At the r²SCAN level, Mg₅Zn₂Al intermetallic (P6₃/mmc) shows an energy above the hull (EAH) of 88 meV per atom, a cohesion energy of 1.87 eV atom⁻¹, a total DOS at the Fermi energy of 0.29 per eV per atom, a γ_bare of 5.44 mJ/(mol K²) and a density ρ of 2.82 g/cm^3.